Calculated properties

When HfTi3Ru2 (space group Amm2) is calculated with MACE-MPA-0 (machine-learned potential), the S-wave velocity of the polycrystalline material is 2.699 km s⁻¹ and the θD^el is 357.1 K.

We ran GGA-PBEsol on CsHg2GaTe4 (cesium mercury gallium telluride) (space group I222, orthorhombic) and found that its S-wave velocity of the polycrystalline material is 1.074 km s⁻¹ and its θD^el is 106.7 K.

We ran vdW-DF3-opt2 on Pb2SiGeO6 (space group Fm-3m) and found that its S-wave velocity of the polycrystalline material is 3.545 km s⁻¹ and its θD^el is 527.6 K.

We ran r²SCAN on the Hf-Zr-Pt-Au compound Hf2Zr2PtAu3 (space group I4mm, tetragonal) and found that its S-wave velocity of the polycrystalline material is 2.129 km s⁻¹ and its θD^el is 264.1 K.

When Rb3AuI4 (rubidium gold iodide) (space group Cmmm, orthorhombic) is calculated with GGA-PBEsol, the S-wave velocity of the polycrystalline material is 0.851 km s⁻¹ and the θD^el is 78.34 K.

When the Fe-Al compound Fe5Al2 (space group R-3m, rhombohedral) is calculated with GGA-PBEsol, the S-wave velocity of the polycrystalline material is 3.479 km s⁻¹ and the θD^el is 511.6 K.

When ordered In0.5Ga0.5S (space group C2/c, monoclinic) is calculated with GGA-PBEsol, the S-wave velocity of the polycrystalline material is 1.560 km s⁻¹ and the θD^el is 181.6 K.

When PdSnSe4 (palladium tin selenide) (space group P2_1/c, monoclinic) is calculated with rev-vdW-DF2 (remark: doubtful: it relaxed to a cell whose proportions differ from the given one's by over 8%), the S-wave velocity of the polycrystalline material is 1.312 km s⁻¹ and the θD^el is 152.2 K.